First-principles data

MACE-MPA-0 (machine-learned potential) predicts that a Ru substitutional on Co (next to 6 Co, 1 Mg and 7 Ti) in Co4Ti3Mg in #166 (1 of 16 replaced) has a substitutional energy of -0.52 eV.

DFT-r2SCAN gives ThBi2Ba3O9 in #164 a reflectance trough wavelength of 630 nm and a reflectance at the dip of 8 %.

DFT-r2SCAN gives Ga5W2 in #127 (remark: without LO-TO splitting) a highest optical phonon frequency at Γ of 267 1/cm.

DFT-HSE06 predicts that V2Ta2BaO11 in #166 has an electronic dielectric constant of 3.82, an optical index n of 1.95, a Δn of 0.092, a normal-incidence reflectance below the band gap of 0.104 and an electronic polarisability of 29.1 Å³ per formula unit.

DFT-r2SCAN predicts that the VCoSi/Si(110) metal-semiconductor junction has an interfacial energy per unit area (γ_int) of 1.22 J/m2.

DFT-r2SCAN predicts that beta-PbO2 in P42/mnm has an average linear CTE at 1000 K of 6.2 ×10⁻⁶ K⁻¹ and an average linear CTE at 1300 K of 6.4 ×10⁻⁶ K⁻¹.

r²SCAN+U gives Co2MnFe3P6O24 in #146 a magnetisation μ0M of 0.14 T.

DFT-r2SCAN predicts that Co5Mn2Ti in #139 has a reflectivity at 450 nm of 56 %, a reflectivity at 550 nm of 52 %, a reflectivity at 633 nm of 55 % and a reflectivity at 650 nm of 57 %.